Calculated properties

Calculations on NiCuZr₄ in I422 with r2SCAN yield a unit-cell volume of 223.6 Å³ and a number of formula units Z of 2.
With r2SCAN, we obtain for AlTa in P6̄m2 a unit-cell volume of 34.07 Å³ and a number of atoms in the cell of 2.
With HSE06, we obtain for SnZnMg₂Se₄ in I4̄2m a unit-cell volume of 448.2 Å³, a number of formula units Z of 2 and a volume per atom of 28.01 Å³.
With SCAN, we obtain for CuAu-ordered GaInSb₂ in P4̄m2 a unit-cell volume of 126.4 Å³ and a number of formula units Z of 1.
Calculations on AgI in Fm-3m with PET-OMAD-S (machine-learned potential) yield a unit-cell volume of 214.6 Å³ and a number of formula units Z of 4.
Calculations on KLi2MnF6 in P-1 with r2SCAN+U yield a unit-cell volume (Z = 2) of 262.2 Å³.
Calculations on V₃TiO₈ in Pmmm with SevenNet-0 (machine-learned potential) yield a unit-cell volume (12 atoms) of 125.0 Å³.
Calculations on AuAsO₄ in C2/c with PBE yield a unit-cell volume of 399.6 Å³ and a number of formula units Z of 4.